DFT results

BaGa2O4 (space group Cmc21, #36), at a temperature of 600 K; DFT-r2SCAN; frequency below which heat is carried (50%) 43 cm-1; frequency below which heat is carried (90%) 162 cm-1
As2CdSr2 (space group Cmc21, #36), at a temperature of 300 K; r²SCAN+rVV10; frequency below which heat is carried (50%) 36 cm-1; frequency below which heat is carried (90%) 111 cm-1
B3N6NaSr4 (space group Im-3m, #229), at a temperature of 300 K; DFT-r2SCAN; frequency below which heat is carried (50%) 69 cm-1; frequency below which heat is carried (90%) 159 cm-1
FeO5Y2 (space group Pnma, #62), at a temperature of 600 K; r²SCAN+U; frequency below which heat is carried (50%) 59 cm-1; frequency below which heat is carried (90%) 211 cm-1